Crystal	Space group	Functional	Remark	Net moment [μB/formula unit]
KMnGeO$_{4}$	P2$_{1}$	PBE+U	-	0.00
Nb$_{4}$VN$_{5}$	I4/m	PBEsol	another spin order may be lower	1.21
Rb$_{2}$NaAgH$_{4}$	I$\bar{4}$	r²SCAN	-	0.00
Zr3IrC	Cmcm	r²SCAN	-	0.00
Na$_{2}$FeO$_{3}$	Cmc2$_{1}$	LDA	-	0.00
KRu2Sb2	I4/mmm	r²SCAN	-	0.00
FePd2Ni5	C2/m	r²SCAN	another spin order may be lower	7.18
Sr$_{4}$CaMgAl$_{4}$N$_{8}$	C2	r²SCAN	-	0.00
HfSiS	P4/nmm	r²SCAN	-	0.00
LuAgHgF$_{6}$	P$\bar{6}$	HSE06	-	0.00
KInW2O8	P-3m1	r²SCAN	-	0.00
KIO3	Pc	r²SCAN+rVV10	-	0.00
NdRe$_{6}$Si$_{2}$	P4/mmm	r²SCAN	4f moments left out	0.00
CsMn$_{3}$As$_{5}$O$_{19}$	Cm	PBE+U	another spin order may be lower	8.99
Mn$_{2}$Sb$_{2}$Al$_{2}$O$_{9}$	Pbam	r²SCAN	another spin order may be lower	8.00
HgPbCsF3	#99	r²SCAN	-	0.00
LaCeTiAlO6	R3	LDA	another spin order may be lower	2.0
Ba$_{2}$NiNbO$_{6}$	P6$_{3}$/mmc	r²SCAN+U	-	0.00
LiCo$_{2}$O$_{4}$ spinel	-	r²SCAN	-	1.00
Cr$_{7}$WO$_{12}$	R$\bar{3}$	r²SCAN+U	-	0.00
Bi20Se3	R-3m	r²SCAN+D4	-	0.00
Sr8Ta15PO48	P1	HSEsol	-	0.00
GdCo$_{2}$Ge$_{2}$	I4/mmm	r²SCAN	-	0.00
VPtTe$_{4}$	P2/m	vdW-DF-cx	other calculations of this phase find no net moment	1.60
CrNiO$_{3}$	R$\bar{3}$	LDA	-	0.00
MnTaMoIr	P-43m	PBEsol	another spin order may be lower	2.96
Zr$_{5}$Sn$_{3}$	P6$_{3}$/mcm	PBE	-	0.00
HfNi7	P-6m2	vdW-DF2	another spin order may be lower	0.69
(CH$_{3}$Cl)$_{2}$(Cl$_{2}$)	C2/m	rev-vdW-DF2	-	0.00
LiGd	P4/nmm	r²SCAN	-	0.00
PbS$_{2}$	I4/mcm	r²SCAN	-	0.00
Mn$_{2}$Ga$_{5}$	P4/mbm	r²SCAN	the magnetic order is undecided	5.13